PET-OMat-S (machine-learned potential) gives lead chromate (space group Cmmm, orthorhombic) a cell volume V (Z = 2) of 146.3 Å³.
DFT (r2SCAN) predicts that SbVZr₂ (space group P4/mmm, tetragonal) has a unit-cell volume (4 atoms) of 80.44 Å³.
DFT (r2SCAN) predicts that shandite-type Ni₃S₂Tl₂ has a cell volume V (hexagonal axes, 21 atoms) of 361.8 Å³.
DFT (LDA) gives As₂GaIn₂N (space group Imm2, orthorhombic) a cell volume V (Z = 2) of 253.8 Å³ and a volume per atom of 21.15 Å³.
N12 gives beta-tungsten monoboride (space group Cmcm, orthorhombic) a cell volume (Z = 4) of 83.74 Å³.
DFT (LDA) predicts that IrMgPtSc (space group F4̄3m, cubic) has a unit cell volume of 245.3 Å³ and a number of atoms in the cell of 16.
hybrid DFT (HSE06) gives ordered Mg₀.₅Zn₀.₅O (space group Pmc2₁, orthorhombic) a conventional cell volume of 95.30 Å³ and a number of atoms in the cell of 8.
r²SCAN+U predicts that CrIn₂O₃ (space group P3̄, trigonal) has a cell volume V (72 atoms) of 1014 Å³.
DFT (r2SCAN) gives FeSiU (space group Pnma, orthorhombic) a volume of the unit cell (12 atoms) of 198.6 Å³.
DFT (r2SCAN) predicts that Cr₈O₃₂Pb₇Pd (space group P1, triclinic) has a unit cell volume of 709.4 Å³ and a number of atoms in the cell of 48.
DFT-PBEsol gives NbSe₄Tl₃ (space group I4̄3m, cubic) a volume of the unit cell of 472.6 Å³ and a number of atoms in the cell of 16.
DFT (LDA) gives IrNiPtTi (space group Pmmm, orthorhombic) a volume of the conventional unit cell (4 atoms) of 52.79 Å³ and a volume per atom of 13.20 Å³.
PBE+U predicts that Cu₃F₁₂FeNa₄ (space group Amm2, orthorhombic) has a conventional cell volume of 538.4 Å³ and a number of atoms in the cell of 40.
optB88-vdW predicts that ordered Cd₀.₁₂₅Zn₀.₈₇₅S₀.₈₇₅Se₀.₁₂₅ (space group P3m1, trigonal) has a unit-cell volume (16 atoms) of 343.4 Å³ and a volume per atom of 21.47 Å³.
MS0 predicts that ORbTl (space group R3m, rhombohedral) has a volume of the conventional unit cell (hexagonal axes) of 221.9 Å³ and a number of formula units Z of 3.
DFT (r2SCAN) predicts that Ca₄Si₂Sr (space group Cm, monoclinic) has a volume of the conventional unit cell of 4329 Å³ and a number of atoms in the cell of 140.
MACE-MPA-0 (machine-learned potential) gives Hf₃O₈Sn (space group P4̄m2, tetragonal) a volume of the unit cell of 136.3 Å³ and a number of formula units Z of 1.
r²SCAN+rVV10 gives OPuS₂Sb (space group P2₁/m, monoclinic) a cell volume (Z = 2) of 196.8 Å³.
DFT-PBEsol predicts that K₃LiO₂Rb₂Te (space group Pmm2, orthorhombic) has a volume of the unit cell (Z = 1) of 267.3 Å³ and a volume per atom of 29.70 Å³.
SevenNet-0+D3(BJ) (machine-learned potential) gives wurtzite CdTe (space group P63mc) a volume of the unit cell (4 atoms) of 139.2 Å³ and a volume per atom of 34.80 Å³.
DFT-PBEsol predicts that CGeSnV (space group Pmm2, orthorhombic) has a volume of the conventional unit cell (4 atoms) of 74.56 Å³.
r²SCAN+rVV10 gives Ag₂Te₃Ti (space group P2₁/m, monoclinic) a unit cell volume of 323.8 Å³ and a number of formula units Z of 2.
DFT-PBEsol gives Sr2PbO4-type cadmium stannate a volume of the unit cell (14 atoms) of 178.4 Å³.
BLYP predicts that Ge₂Ir₂Sr (space group I4/mmm, tetragonal) has a unit cell volume (10 atoms) of 209.0 Å³ and a volume per atom of 20.90 Å³.
DFT (r2SCAN) predicts that NdEuNi3As4 (space group P4mm) has a volume of the unit cell (Z = 1) of 161.2 Å³.
MACE-MPA-0 (machine-learned potential) gives Au2O3 (space group Fdd2) a unit cell volume (40 atoms) of 565.8 Å³.
EAM (force field) gives Ni₃Pd₃Pt₂ (space group R3m, rhombohedral) a volume of the unit cell (hexagonal axes) of 321.4 Å³, a number of atoms in the cell of 24 and a volume per atom of 13.39 Å³.
r²SCAN+rVV10 predicts that AlCuPY (space group P2₁/m, monoclinic) has a unit-cell volume (Z = 12) of 858.2 Å³.
DFT (r2SCAN) predicts that Li2OsO5 (space group R32) has a cell volume V (hexagonal axes) of 338.4 Å³ and a number of atoms in the cell of 24.
MACE-MPA-0 (machine-learned potential) gives Al₄Ni₅Ti₃ (space group Pmm2, orthorhombic) (remark: doubtful: it relaxed to a cell whose proportions differ from the given one's by over 8%) a volume of the unit cell of 160.1 Å³, a number of formula units Z of 1 and a volume per atom of 13.35 Å³.
r²SCAN+rVV10 predicts that AuBr₇Te (space group P1̄, triclinic) has a cell volume V of 581.6 Å³ and a number of formula units Z of 2.
MACE-MPA-0+D3(BJ) (machine-learned potential) predicts that Cu4SeO (space group P-43m) has a unit cell volume (6 atoms) of 102.0 Å³.